compound  space group  theory  result
rhombohedral Sr2NH  R-3m, rhombohedral  r2SCAN meta-GGA  volume of the unit cell (hexagonal axes) 237.1 Å³; number of formula units Z 3
cubic SnF2  Fm-3m, cubic  DFT-LDA  conventional cell volume 186.7 Å³; number of formula units Z 4
monoclinic In3Ga3Al4Sb10  Pm, monoclinic  DFT (PBEsol)  volume of the unit cell 611.7 Å³; number of formula units Z 1; volume per atom 30.58 Å³
orthorhombic PtGe2Te3  Immm, orthorhombic  r2SCAN meta-GGA  conventional cell volume 288.9 Å³; number of formula units Z 2